formula, space group, functional, result
MgTaCo₄, F4̄3m, DFT (r2SCAN), plasma frequency ω_p 3.24 eV; r.m.s. Fermi speed 2.26 ×10⁵ m/s; electrical resistivity times electron MFP 11.7 ×10⁻¹⁶ Ω m²; charge-current spin polarization P_j 1 %
Cu₅GaP, P4/mmm, DFT (r2SCAN), "plasma frequency ω_p 6.46 eV; r.m.s. Fermi speed 8.36 ×10⁵ m/s; electrical resistivity times electron MFP 10.3 ×10⁻¹⁶ Ω m²; ħω_p,min 6.13 eV; highest plasma frequency ω_p in any direction 6.61 eV; resistivity scaling figure of merit ρλ for the best axis 9.82 ×10⁻¹⁶ Ω m²"
CaYGa, P6₃/mmc, DFT (r2SCAN), "plasma frequency ω_p 1.45 eV; r.m.s. Fermi speed 4.21 ×10⁵ m/s; electrical resistivity times electron MFP 103 ×10⁻¹⁶ Ω m²; ħω_p,min 1.28 eV; highest plasma frequency ω_p in any direction 1.74 eV; resistivity scaling figure of merit ρλ for the best axis 72.8 ×10⁻¹⁶ Ω m²"
LaRhAl₄Si₂, P4/mmm, DFT (r2SCAN), "plasma frequency ω_p 3.79 eV; r.m.s. Fermi speed 5.65 ×10⁵ m/s; electrical resistivity times electron MFP 21.1 ×10⁻¹⁶ Ω m²; ħω_p,min 3.11 eV; highest plasma frequency ω_p in any direction 4.09 eV; resistivity scaling figure of merit ρλ for the best axis 18.5 ×10⁻¹⁶ Ω m²"
Y2Ni3PtIn2, P3m1, DFT (r2SCAN), "plasma frequency ω_p 4.39 eV; r.m.s. Fermi speed 4.48 ×10⁵ m/s; electrical resistivity times electron MFP 12.3 ×10⁻¹⁶ Ω m²; ħω_p,min 3.63 eV; highest plasma frequency ω_p in any direction 4.72 eV; resistivity scaling figure of merit ρλ for the best axis 10.7 ×10⁻¹⁶ Ω m²"
La₄CBiSb, Cmcm, r²SCAN+rVV10, "plasma frequency ω_p 2.22 eV; r.m.s. Fermi speed 3.26 ×10⁵ m/s; electrical resistivity times electron MFP 34.6 ×10⁻¹⁶ Ω m²; ħω_p,min 1.52 eV; highest plasma frequency ω_p in any direction 2.51 eV; resistivity scaling figure of merit ρλ for the best axis 27.6 ×10⁻¹⁶ Ω m²"
Mg₃Au₃Ga₈, Immm, DFT (r2SCAN), "plasma frequency ω_p 4.64 eV; r.m.s. Fermi speed 8.58 ×10⁵ m/s; electrical resistivity times electron MFP 21.0 ×10⁻¹⁶ Ω m²; ħω_p,min 4.00 eV; highest plasma frequency ω_p in any direction 5.55 eV; resistivity scaling figure of merit ρλ for the best axis 15.5 ×10⁻¹⁶ Ω m²"
La₂PTe, R3m, r²SCAN+rVV10, "plasma frequency ω_p 2.65 eV; r.m.s. Fermi speed 3.39 ×10⁵ m/s; electrical resistivity times electron MFP 25.9 ×10⁻¹⁶ Ω m²; ħω_p,min 1.18 eV; highest plasma frequency ω_p in any direction 3.14 eV; resistivity scaling figure of merit ρλ for the best axis 18.8 ×10⁻¹⁶ Ω m²"
Au2SiTe3, Imm2, r²SCAN+rVV10, "plasma frequency ω_p 1.47 eV; r.m.s. Fermi speed 3.75 ×10⁵ m/s; electrical resistivity times electron MFP 92.9 ×10⁻¹⁶ Ω m²; ħω_p,min 1.19 eV; highest plasma frequency ω_p in any direction 1.89 eV; resistivity scaling figure of merit ρλ for the best axis 63.2 ×10⁻¹⁶ Ω m²"
Au₇Ga₃Sn, C2/m, DFT (r2SCAN), "plasma frequency ω_p 5.52 eV; r.m.s. Fermi speed 8.81 ×10⁵ m/s; electrical resistivity times electron MFP 15.2 ×10⁻¹⁶ Ω m²; ħω_p,min 4.95 eV; highest plasma frequency ω_p in any direction 6.18 eV; resistivity scaling figure of merit ρλ for the best axis 12.7 ×10⁻¹⁶ Ω m²"
MgCuGa₂, R3m, DFT (r2SCAN), "plasma frequency ω_p 6.94 eV; r.m.s. Fermi speed 12.2 ×10⁵ m/s; electrical resistivity times electron MFP 12.8 ×10⁻¹⁶ Ω m²; ħω_p,min 6.41 eV; highest plasma frequency ω_p in any direction 7.20 eV; resistivity scaling figure of merit ρλ for the best axis 12.1 ×10⁻¹⁶ Ω m²"
WFe₆Al₅, Cmmm, DFT (r2SCAN), "plasma frequency ω_p 2.32 eV; r.m.s. Fermi speed 2.23 ×10⁵ m/s; electrical resistivity times electron MFP 21.4 ×10⁻¹⁶ Ω m²; ħω_p,min 1.78 eV; highest plasma frequency ω_p in any direction 2.93 eV; resistivity scaling figure of merit ρλ for the best axis 13.2 ×10⁻¹⁶ Ω m²"
Au₄InGa₂, R3̄m, DFT (r2SCAN), "plasma frequency ω_p 7.17 eV; r.m.s. Fermi speed 10.7 ×10⁵ m/s; electrical resistivity times electron MFP 10.6 ×10⁻¹⁶ Ω m²; ħω_p,min 6.52 eV; highest plasma frequency ω_p in any direction 7.48 eV; resistivity scaling figure of merit ρλ for the best axis 9.98 ×10⁻¹⁶ Ω m²"
Li2AgSn2, I41/amd, DFT (r2SCAN), "plasma frequency ω_p 4.36 eV; r.m.s. Fermi speed 8.20 ×10⁵ m/s; electrical resistivity times electron MFP 23.0 ×10⁻¹⁶ Ω m²; ħω_p,min 3.76 eV; highest plasma frequency ω_p in any direction 4.63 eV; resistivity scaling figure of merit ρλ for the best axis 20.3 ×10⁻¹⁶ Ω m²"
Ta5Ge3C, P63/mcm, DFT (r2SCAN), "plasma frequency ω_p 2.71 eV; r.m.s. Fermi speed 3.86 ×10⁵ m/s; electrical resistivity times electron MFP 27.5 ×10⁻¹⁶ Ω m²; ħω_p,min 2.31 eV; highest plasma frequency ω_p in any direction 3.38 eV; resistivity scaling figure of merit ρλ for the best axis 18.5 ×10⁻¹⁶ Ω m²"
BaPd₂In₂, I4/mmm, DFT (r2SCAN), "plasma frequency ω_p 4.27 eV; r.m.s. Fermi speed 6.02 ×10⁵ m/s; electrical resistivity times electron MFP 16.8 ×10⁻¹⁶ Ω m²; ħω_p,min 1.88 eV; highest plasma frequency ω_p in any direction 5.06 eV; resistivity scaling figure of merit ρλ for the best axis 12.1 ×10⁻¹⁶ Ω m²"